Calculated properties

| formula | symmetry | functional | result | expt. |
|---|---|---|---|---|
| HfSeS | P21/m | r²SCAN+rVV10 | shear modulus 25.1 GPa; Young's modulus 60.9 GPa; Poisson ratio 0.21; density 6.69 g/cm³; hydrostatic bulk modulus 27.2 GPa; universal anisotropy index 5.0 | - |
| Mn5Fe5Si6 | Amm2 | DFT (r2SCAN) | shear modulus 81 GPa | - |
| tetragonal MnNi5Te | P4/mmm | DFT (r2SCAN) | shear modulus 64.0 GPa; Young's modulus 166 GPa; Poisson ratio 0.30; density 8.54 g/cm³; hydrostatic bulk modulus 139 GPa; universal anisotropy index 0.62 | - |
| triclinic CrZr31O15N33 | P1 | DFT (r2SCAN) | shear modulus 95 GPa; Young's modulus 247 GPa | - |
| monoclinic Mg3Co2Ga7 | C2/c | DFT (r2SCAN) | shear modulus 48 GPa; Young's modulus 121 GPa | - |
| CaMgSi2O6 | C2/c | DFT (r2SCAN) | shear modulus 44.3 GPa; Young's modulus 114 GPa; Poisson ratio 0.28; density 2.88 g/cm³; hydrostatic bulk modulus 73.2 GPa; universal anisotropy index 3.6 | shear modulus 67 GPa (clinopyroxene, 298 K), Young's modulus 165 GPa (diopside, polycrystal, quasi-isotropic average), Poisson's ratio 0.25 (diopside, isotropic Voigt-Reuss-Hill average from single-crystal elastic constants), density 3.31 g/cm³ (diopside, single crystal, 298 K), bulk modulus 114 GPa (diopside, 300 K) |
| LaAlMoO6 | P312 | DFT (r2SCAN) | shear modulus 54.7 GPa; Young's modulus 146 GPa; Poisson ratio 0.34; density 5.19 g/cm³; hydrostatic bulk modulus 146 GPa; universal anisotropy index 1.6 | - |
| hexagonal NbVIr6 | P-6m2 | DFT (r2SCAN) | shear modulus 199 GPa; Young's modulus 499 GPa; Poisson ratio 0.26; density 18.8 g/cm³; hydrostatic bulk modulus 342 GPa; universal anisotropy index 0.11 | - |
| cubic LiPtAl2 | Fm-3m | DFT (r2SCAN) | shear modulus 69.0 GPa; Young's modulus 177 GPa; Poisson ratio 0.28; density 7.69 g/cm³; hydrostatic bulk modulus 137 GPa; universal anisotropy index 2.2 | - |
| triclinic In5SnSb3Te | P1 | r²SCAN+rVV10 | shear modulus 20 GPa; Young's modulus 52 GPa | - |
| orthorhombic Ba2ZnP2 | Cmc2_1 | r²SCAN+rVV10 | shear modulus 22.7 GPa; Young's modulus 57.3 GPa; Poisson ratio 0.26; density 4.52 g/cm³; hydrostatic bulk modulus 39.0 GPa; universal anisotropy index 1.1 | - |
| monoclinic MnGa2Br8 | C2/m | r²SCAN+U+rVV10 | shear modulus 5.7 GPa; Young's modulus 14.6 GPa; Poisson ratio 0.28; density 4.10 g/cm³; hydrostatic bulk modulus 10.1 GPa; universal anisotropy index 3.4 | - |
| tetragonal Bi2CuO4 (copper bismuth oxide) | I4/mmm | DFT (r2SCAN) | shear modulus 55.7 GPa; Young's modulus 148 GPa; Poisson ratio 0.33; density 9.44 g/cm³; hydrostatic bulk modulus 145 GPa; universal anisotropy index 1.0 | Bi2CuO4 (P4/ncc): density 8.56 g/cm³ |
| rhombohedral Bi2InTe4 | R-3m | r²SCAN+rVV10 | shear modulus 13.7 GPa; Young's modulus 36.1 GPa; Poisson ratio 0.32; density 7.43 g/cm³; hydrostatic bulk modulus 32.0 GPa; universal anisotropy index 1.7 | - |
| tetragonal MgHf2Ag | P4mm | DFT (r2SCAN) | shear modulus 52.1 GPa; Young's modulus 130 GPa; Poisson ratio 0.25; density 9.85 g/cm³; hydrostatic bulk modulus 86.9 GPa; universal anisotropy index 0.95 | - |
| Ba2Pd2Cu | Immm | DFT (r2SCAN) | shear modulus 17.7 GPa; Young's modulus 47.3 GPa; Poisson ratio 0.34; density 7.17 g/cm³; hydrostatic bulk modulus 47.7 GPa; universal anisotropy index 0.65 | - |